Computed values

## triclinic Co₂GeO₃ (space group P-1)
r2SCAN+U results
elastic stiffness C45: 6.2 GPa
elastic stiffness C46: 2.5 GPa
elastic stiffness C56: 6.6 GPa

## monoclinic ordered Hf₀.₂₅Zr₀.₂₅Ti₀.₅N (space group P2/m)
DFT (r2SCAN) results
elastic stiffness C11: 500 GPa
elastic stiffness C12: 155 GPa
elastic stiffness C13: 174 GPa
elastic stiffness C22: 487 GPa
elastic stiffness C23: 167 GPa
elastic stiffness C33: 468 GPa

## triclinic ordered Ba₂GeTe₂.₅Se₁.₅ (space group P1)
r2SCAN+rVV10 results
elastic stiffness C45: 0.0 GPa
elastic stiffness C46: 0.1 GPa
elastic stiffness C56: -2.1 GPa

## tetragonal BaLaCuO₂(BO₃) (space group P4bm)
DFT (r2SCAN) results
elastic stiffness C11: 250 GPa
elastic stiffness C12: 89.2 GPa
elastic stiffness C13: 61.0 GPa
elastic stiffness C33: 165 GPa
elastic stiffness C44: 45.6 GPa
elastic stiffness C66: 68.7 GPa

## monoclinic ordered SrIn₀.₅Ga₁.₅ (space group Cm)
DFT (r2SCAN) results
elastic stiffness C44: 37.0 GPa
elastic stiffness C55: 25.9 GPa
elastic stiffness C66: 37.5 GPa
elastic stiffness C15: -5.1 GPa
elastic stiffness C25: 5.7 GPa
elastic stiffness C35: -0.8 GPa

## orthorhombic SrMnTa₂N₄ (space group Cmcm)
DFT (r2SCAN) results
elastic stiffness C44: 114 GPa
elastic stiffness C55: 115 GPa
elastic stiffness C66: 148 GPa

## monoclinic Y₆ZnSe₅ (space group C2/m)
DFT (r2SCAN) results
elastic stiffness C11: 131 GPa
elastic stiffness C12: 37.6 GPa
elastic stiffness C13: 52.4 GPa
elastic stiffness C22: 131 GPa
elastic stiffness C23: 52.2 GPa
elastic stiffness C33: 115 GPa

## triclinic C₉H₁₃FN₆O₃ (space group P-1)
r2SCAN+rVV10 results
elastic stiffness C45: -1.8 GPa
elastic stiffness C46: -1.4 GPa
elastic stiffness C56: -1.8 GPa

## orthorhombic Y₆AgS₄ (space group Cmcm)
DFT (r2SCAN) results
elastic stiffness C11: 134 GPa
elastic stiffness C12: 70.7 GPa
elastic stiffness C13: 45.5 GPa
elastic stiffness C22: 129 GPa
elastic stiffness C23: 52.9 GPa
elastic stiffness C33: 151 GPa

## triclinic C₅H₈LiNO₄ (space group P1)
r2SCAN+rVV10 results
elastic stiffness C24: 1.0 GPa
elastic stiffness C25: 1.5 GPa
elastic stiffness C26: -5.1 GPa
elastic stiffness C34: -1.0 GPa
elastic stiffness C35: -2.4 GPa
elastic stiffness C36: 2.9 GPa

## orthorhombic ordered Cs₀.₂₅Rb₀.₇₅Br (space group Cmmm)
r2SCAN+rVV10 results
elastic stiffness C44: 3.2 GPa
elastic stiffness C55: 17.7 GPa
elastic stiffness C66: 3.2 GPa

## AgBi3O6 (space group P2/m)
DFT (r2SCAN) results
elastic stiffness C44: 21.8 GPa
elastic stiffness C55: 32.1 GPa
elastic stiffness C66: 27.6 GPa
elastic stiffness C15: -8.5 GPa
elastic stiffness C25: -5.6 GPa
elastic stiffness C35: -33.3 GPa

## monoclinic Sc₃Pt₂Ga₄ (space group C2/m)
DFT (r2SCAN) results
elastic stiffness C46: -4.4 GPa

## Sc2MgGa (space group P4/mmm)
DFT (r2SCAN) results
elastic stiffness C11: 125 GPa
elastic stiffness C12: 11.2 GPa
elastic stiffness C13: 62.3 GPa
elastic stiffness C33: 75.8 GPa
elastic stiffness C44: 66.9 GPa
elastic stiffness C66: 35.9 GPa

## Li2SrGeS4 (space group I-42m)
DFT (r2SCAN) results
elastic stiffness C11: 88.0 GPa
elastic stiffness C12: 28.4 GPa
elastic stiffness C13: 30.6 GPa
elastic stiffness C33: 56.4 GPa
elastic stiffness C44: 27.1 GPa
elastic stiffness C66: 28.9 GPa

## Rh6CuZn (space group C2/m)
DFT (r2SCAN) results
elastic stiffness C46: 1.8 GPa

## orthorhombic YAu₇Al₅ (space group Imm2)
DFT (r2SCAN) results
elastic stiffness C44: 40.7 GPa
elastic stiffness C55: 24.0 GPa
elastic stiffness C66: 35.1 GPa

## monoclinic LiScP₂O₇ (space group P2₁)
DFT (r2SCAN) results
elastic stiffness C46: -11.7 GPa

## ScHf2Sb (space group Cmcm)
DFT (r2SCAN) results
elastic stiffness C11: 137 GPa
elastic stiffness C12: 52.5 GPa
elastic stiffness C13: 81.3 GPa
elastic stiffness C22: 195 GPa
elastic stiffness C23: 54.5 GPa
elastic stiffness C33: 136 GPa

## triclinic Ca₂LaRuO₆ (space group P-1)
DFT (r2SCAN) results
elastic stiffness C24: -12.1 GPa
elastic stiffness C25: 13.3 GPa
elastic stiffness C26: -5.7 GPa
elastic stiffness C34: -9.2 GPa
elastic stiffness C35: -12.8 GPa
elastic stiffness C36: 0.6 GPa

## tetragonal TaCu (space group P4/nmm)
DFT (r2SCAN) results
elastic stiffness C11: 238 GPa
elastic stiffness C12: 183 GPa
elastic stiffness C13: 151 GPa
elastic stiffness C33: 239 GPa
elastic stiffness C44: 77.7 GPa
elastic stiffness C66: 11.8 GPa

## hexagonal LaPt₄Ga₆ (space group P-6m2)
DFT (r2SCAN) results
elastic stiffness C11: 192 GPa
elastic stiffness C12: 116 GPa
elastic stiffness C13: 119 GPa
elastic stiffness C33: 196 GPa
elastic stiffness C44: 52.7 GPa

## orthorhombic Sr₆PtAu₅ (space group Cmmm)
DFT (r2SCAN) results
elastic stiffness C11: 73.1 GPa
elastic stiffness C12: 33.6 GPa
elastic stiffness C13: 32.0 GPa
elastic stiffness C22: 73.2 GPa
elastic stiffness C23: 32.1 GPa
elastic stiffness C33: 73.6 GPa

## cubic Bi₅CuS₈ (space group F-43m)
r2SCAN+rVV10 results
elastic stiffness C11: 75.5 GPa
elastic stiffness C12: 55.2 GPa
elastic stiffness C44: 4.6 GPa